With HSE06, we obtain for C1 N2 Ti6 Zr3 (space group C2/m, no. 12) a conventional cell volume (24 atoms) of 365.3 Å³.
With r²SCAN, we obtain for Pb2Pa2O7 (space group Fd-3m) a volume of the conventional unit cell (88 atoms) of 1494 Å³ and a volume per atom of 16.98 Å³.
Calculations on Hf2 Ni1 Pt1 Si2 (space group R3m, no. 160) with r²SCAN yield a volume of the unit cell (hexagonal axes, 18 atoms) of 309.8 Å³.
With PBE+U, we obtain for Gd3 Nd1 O16 V4 (space group C222, no. 21) a unit cell volume of 694.6 Å³ and a number of atoms in the cell of 48.
Calculations on B5 P3 Sb2 (space group R3m, no. 160) with PBEsol yield a unit-cell volume (hexagonal axes, Z = 3) of 419.7 Å³ and a volume per atom of 13.99 Å³.
With r²SCAN, we obtain for O7 Sc2 Ti2 (space group C2/m, no. 12) a unit cell volume (22 atoms) of 287.8 Å³.
Calculations on LiSbS (space group P4/nmm) with r2SCAN+rVV10 yield a unit cell volume (Z = 2) of 136.0 Å³.
With HISS, we obtain for As1 Mn1 Ru2 (space group Fm-3m, no. 225) a cell volume of 212.5 Å³ and a number of formula units Z of 4.
Calculations on Al2 Lu1 (space group P6/mmm, no. 191) with HSE06 yield a unit-cell volume (3 atoms) of 59.51 Å³ and a volume per atom of 19.84 Å³.
Calculations on LiAc2TaO6 (space group I4/m) with r²SCAN yield a unit cell volume of 264.6 Å³ and a number of formula units Z of 2.
With PBEsol, we obtain for Cr3Si (space group Pm-3n) a cell volume of 89.04 Å³ and a number of formula units Z of 2.
Calculations on Ba1 F6 Sc1 Tl1 (space group F-43m, no. 216) with r2SCAN0 yield a conventional cell volume (36 atoms) of 756.4 Å³.
Calculations on Cr1 N4 Ru1 V2 (space group P3m1, no. 156) with r²SCAN yield a cell volume V of 69.69 Å³, a number of formula units Z of 1 and a volume per atom of 8.712 Å³.
With HSE06, we obtain for La3 O7 Pa1 (space group Cmcm, no. 63) a volume of the unit cell (44 atoms) of 716.3 Å³.
With SevenNet-l3i5 (machine-learned potential), we obtain for Bi4 Cd1 Mg1 Sn2 (space group I-4, no. 82) a volume of the unit cell of 636.2 Å³ and a number of formula units Z of 2.
With r2SCAN+U, we obtain for tetragonal CuFe2O4 (space group I41/amd) a volume of the unit cell of 296.2 Å³ and a number of atoms in the cell of 28.